We ran r2SCAN+rVV10 on Y2AlTe (Cmcm) and found that its unit cell volume is 432.2 Å³ and its number of formula units Z is 4.
We ran r2SCAN+SOC on orthorhombic Pd4NbTi (Pmmm, no. 47) and found that its unit cell volume (6 atoms) is 92.13 Å³.
We ran r2SCAN meta-GGA on cubic ordered Ga0.25Al0.75As (P-43m, no. 215) and found that its unit cell volume is 182.9 Å³, its number of atoms in the cell is 8 and its volume per atom is 22.86 Å³.
When rhombohedral VGaGe2 (R3m, no. 160) is calculated with DFT-LDA, the unit cell volume (hexagonal axes) is 193.5 Å³, the number of formula units Z is 3 and the volume per atom is 16.13 Å³.
When tetragonal ZnCuMg4 (I422, no. 97) is calculated with HSE06 hybrid DFT, the unit cell volume (Z = 2) is 229.1 Å³.
When orthorhombic InCuSbS4 (Imma, no. 74) is calculated with r2SCAN meta-GGA, the unit cell volume is 596.0 Å³, the number of formula units Z is 4 and the volume per atom is 21.29 Å³.
When K4WO5 (I4) is calculated with DFT (PBEsol), the unit cell volume (Z = 2) is 350.7 Å³ and the volume per atom is 17.53 Å³.
When HfPtS4 (P2/m) is calculated with PBE+D3(BJ), the unit cell volume (Z = 1) is 118.5 Å³ and the volume per atom is 19.74 Å³.